Sr2BrClI2 (Cm) / rVV10 (remark: doubtful: the cell and its end members may not have kept one structure) / energy of mixing from SrBrI and SrClI in the C2/m structure: 18.94 meV/atom